Computed values

## Rb2Cu2TeS (Pmma)
HSE06+D3 results
volume of the unit cell: 287.5 Å³
number of formula units Z: 2

## Ba6RhO (P-31m)
r²SCAN+rVV10 results
volume of the unit cell (8 atoms): 369.8 Å³
volume per atom: 46.22 Å³

## Be3Mn4Si3O12S (P-43n)
LDA results
volume of the unit cell: 534.5 Å³
number of atoms in the cell: 46

## Sc2Ni9Ga (P4/mmm)
r2SCAN results
remark: doubtful
unit cell volume (Z = 1): 143.4 Å³

## CuGaCl2Br2 (Cm)
PBE+D3(BJ) results
volume of the unit cell (Z = 2): 276.2 Å³
volume per atom: 23.02 Å³

## SrAl2HfO6 (P4/mmm)
revPBE results
volume of the unit cell: 105.0 Å³
number of formula units Z: 1

## Zn2SSe (R3m)
PBE results
unit cell volume (hexagonal axes): 261.2 Å³
number of formula units Z: 3

## 9R copper
r²SCAN+D3(BJ) results
unit cell volume (hexagonal axes, 9 atoms): 100.5 Å³

## CuIn2AsTe2 (I-4m2)
HSE06+D3 results
unit cell volume: 341.0 Å³
number of formula units Z: 2

## Cd2STe (R3m)
Stillinger-Weber (force field) results
volume of the conventional unit cell (hexagonal axes, 24 atoms): 699.0 Å³

## LiBiWO6 (Imma)
PET-MAD-S 1.6+D3(BJ) (machine-learned potential) results
cell volume (36 atoms): 565.4 Å³

## Hf2AlO5 (Cmcm)
PBEsol results
unit cell volume (Z = 4): 394.1 Å³

## Y2AuO2 (I4/mmm)
LDA results
unit cell volume (10 atoms): 168.0 Å³
volume per atom: 16.80 Å³

## rock-salt cadmium selenide
RPBE results
conventional cell volume: 195.2 Å³
number of atoms in the cell: 8

## GeSnO2 (P4mm)
rev-vdW-DF2 results
cell volume: 257.5 Å³
number of formula units Z: 4
volume per atom: 16.09 Å³

## Ca2Pt6Si (C2/m)
PBEsol results
unit-cell volume: 311.3 Å³
number of formula units Z: 2
volume per atom: 17.30 Å³

## ScZrTc4 (P63mc)
r2SCAN results
conventional cell volume: 202.6 Å³
number of formula units Z: 2
volume per atom: 16.88 Å³

## BiGeSbTe4 (I-4m2)
SevenNet-0 (machine-learned potential) results
unit cell volume (14 atoms): 472.3 Å³

## K2AgVS4 (Fddd)
HSE06 results
volume of the unit cell: 1734 Å³
number of formula units Z: 8
volume per atom: 27.10 Å³

## BaO2 (Pnma)
PET-MAD-S 1.6 (machine-learned potential) results
unit cell volume (Z = 4): 199.2 Å³

## V2Co3Ni3 (Pmmm)
r2SCAN results
unit cell volume (8 atoms): 87.36 Å³
volume per atom: 10.92 Å³

## AgAl (P63/mmc)
r2SCAN results
unit cell volume: 65.83 Å³
number of formula units Z: 2
volume per atom: 16.46 Å³

## FeTi2Ge2 (P4/mbm)
GAM results
remark: doubtful: it relaxed to a cell whose proportions differ from the given one's by over 8%
volume of the conventional unit cell (10 atoms): 149.2 Å³
volume per atom: 14.92 Å³

## Y3ScO6 (R3)
r2SCAN results
conventional cell volume (hexagonal axes): 412.5 Å³
number of formula units Z: 3
volume per atom: 13.75 Å³